Computed values

| Crystal | Method | Interfacial energy [J/m2] |
|---|---|---|
| ScZn12 on ZnO(10-10) | DFT (r2SCAN) | -0.26 |
| WGe₂/Si(100) Schottky junction | DFT (r2SCAN) | 1.14 |
| Mg₂La/AlN(0001) Schottky junction | DFT (r2SCAN) | 1.36 |
| ScAg₄/4H-SiC(0001̄) Schottky junction | DFT (r2SCAN) | 1.49 |